DFT results

LaRhAl<sub>4</sub>Si<sub>2</sub> (P4/mmm); r2SCAN; volume 18.1 Å³ per atom
YZnSi (P63/mmc); r2SCAN+rVV10; formation energy -0.73 eV per atom
PaO<sub>2</sub>F (P-3m1); r2SCAN+rVV10; density 8.32 g/cm³; energy above competing phases 27 meV/atom; cohesive energy 7.25 eV/atom
Ca<sub>2</sub>MgCd<sub>2</sub> (P4/mbm); r2SCAN, from the optical spectrum; plasma energy of the free electrons 5.35 eV